Computed values

GeSi2 (space group I-4m2) by PBEsol => wavenumber of the lowest-lying optical phonon at the Brillouin zone centre (negative if imaginary) 93.48 cm-1, average lattice thermal conductivity at room temperature 60.69 W m-1 K-1, κ_lat ⊥ c at room temperature 68.18 W m-1 K-1, Tr(κL)/3 at room temperature with zero isotopic mass variance 68.49 W m-1 K-1
silver tetrachloroaurate (space group P2₁/c) by r²SCAN => mass density 5.03 g cm⁻³, decomposition energy ΔEd (compound minus competing phases) 32 meV per atom, atomisation energy per atom 2.39 eV atom⁻¹
C₂CsKPt (space group P2/m), 1/1 SL by PET-OMAD-S (machine-learned potential) => G_Hill 16.10 GPa, VRH-averaged elastic modulus E 42.50 GPa, ν_VRH 0.320, isotropic aggregate VP 3.486 km s⁻¹, polycrystalline transverse sound velocity 1.794 km s⁻¹, Debye temperature from elastic constants 202.0 K
As₂Ba₂MnO₂Zn₂ (space group I4/mmm) by r²SCAN => mass density 6.13 g cm⁻³, atomisation energy per atom 3.96 eV atom⁻¹, N(EF) 0.05 per eV per atom
AuI₆Nb (space group C2/m) by r2SCAN+rVV10 => atomic volume 38 Å3/atom
AuCs₂Sn (space group P4̄2m) by r²SCAN => mass density 5.42 g cm⁻³, decomposition energy ΔEd (compound minus competing phases) 59 meV per atom, atomisation energy per atom 2.34 eV atom⁻¹
PbPt₈Re (space group P4/m) by PBE => mass density 19.89 g cm⁻³, decomposition energy ΔEd (compound minus competing phases) 88 meV per atom, atomisation energy per atom 5.50 eV atom⁻¹, N(EF) 1.15 per eV per atom
GaH₂O₄Y (space group Pm) by PBE (remark: doubtful) => harmonic mean of the directional hole effective masses 2.829 m_0
TiNb2Re (space group Fm-3m) by r²SCAN => mass density 10.54 g cm⁻³, atomisation energy per atom 6.48 eV atom⁻¹, N(EF) 1.08 per eV per atom
Na₂O₆SnTe (space group R3̄) by PBEsol => wavenumber of the lowest-lying optical phonon at the Brillouin zone centre (negative if imaginary) 65.03 cm-1
HfSSe (space group P3m1) by LDA => computed bandgap 0.4 eV
F₄OSnTi (space group P4) by r²SCAN => mass density 3.99 g cm⁻³, decomposition energy ΔEd (compound minus competing phases) 58 meV per atom, atomisation energy per atom 5.06 eV atom⁻¹